[r²SCAN] intermetallic Hf4MnZn3 (space group P4/mmm): volume of the unit cell = 137.4 Å³, number of atoms in the cell = 8
[r²SCAN] intermetallic Nb6Mo (space group R-3): volume of the unit cell (hexagonal axes) = 369.3 Å³, number of atoms in the cell = 21
[BLYP] lead magnesium niobate (Pb3MgNb2O9) (space group P-3m1): volume of the unit cell (Z = 1) = 209.5 Å³
[PET-MAD-S 1.6 (machine-learned potential)] Ni2Pt2GeSi3 (space group Pm): volume of the unit cell = 222.7 Å³, number of formula units Z = 2
[PET-OMat-S (machine-learned potential)] SnCSi6 (space group R3m): volume of the unit cell (hexagonal axes) = 456.1 Å³, number of formula units Z = 3
[r²SCAN+rVV10] LiAl2AsSe2 (space group I-4m2): volume of the unit cell = 272.6 Å³, number of formula units Z = 2, volume per atom = 22.72 Å³
[PET-OMat-S+D3(BJ) (machine-learned potential)] Zn4Te3S (space group Cm): volume of the unit cell = 414.6 Å³, number of formula units Z = 2
[GGA-PBEsol] LuCoH6 (lutetium cobalt hydride) (space group R-3m): volume of the unit cell (hexagonal axes) = 161.4 Å³, number of atoms in the cell = 24
[r²SCAN] Rb2MgSiO4 (space group I-4): volume of the unit cell = 253.0 Å³, number of formula units Z = 2
[r²SCAN+rVV10] CrSeI (space group F-43m): volume of the unit cell (48 atoms) = 1291 Å³
[r²SCAN+U] Sr8Ni8O23 (strontium nickel oxide) (space group Pm): volume of the unit cell = 483.6 Å³, number of formula units Z = 1, volume per atom = 12.40 Å³
[GGA-PBE] Ca2BiTaO6 (calcium bismuth tantalum oxide) (space group I4/m): volume of the unit cell = 288.6 Å³, number of atoms in the cell = 20, volume per atom = 14.43 Å³
[DFT-LDA] PtCo5 (space group P-62m): volume of the unit cell (Z = 1) = 65.77 Å³, volume per atom = 10.96 Å³
[PET-OMat-S (machine-learned potential)] ScAlP2 (scandium aluminum phosphide) (space group P3m1): volume of the unit cell = 94.03 Å³, number of atoms in the cell = 4, volume per atom = 23.51 Å³
[r²SCAN+rVV10] Be2Al2SnO7 (beryllium aluminum tin oxide) (space group R32): volume of the unit cell (hexagonal axes) = 441.7 Å³, number of atoms in the cell = 36, volume per atom = 12.27 Å³
[MACE-MPA-0 (machine-learned potential)] CsKPdC2 (space group P3m1): volume of the unit cell (5 atoms) = 136.7 Å³
[GGA-PBE] Cu2In (space group Amm2): volume of the unit cell (12 atoms) = 190.4 Å³
[r²SCAN] intermetallic Pd2In3Bi (space group Fmm2): volume of the unit cell = 511.3 Å³, number of formula units Z = 4
[rMS-RPBEl] HfTiAl2 (space group Cmmm): volume of the unit cell = 140.5 Å³, number of formula units Z = 2, volume per atom = 17.56 Å³
[mBEEF] intermetallic RhAl2 (space group Fm-3m): volume of the unit cell (Z = 4) = 195.4 Å³
[r²SCAN+rVV10] C5H7NO (space group P21/c): volume of the unit cell (Z = 4) = 469.3 Å³
[rSCAN] Ga4PAs3 (space group Cm): volume of the unit cell = 353.8 Å³, number of formula units Z = 2
[GGA-PBEsol] Cd4SSeTe2 (space group Cm): volume of the unit cell (16 atoms) = 483.2 Å³
[GGA-PBEsol] NaIrTe2 (space group R3m): volume of the unit cell (hexagonal axes) = 309.0 Å³, number of atoms in the cell = 12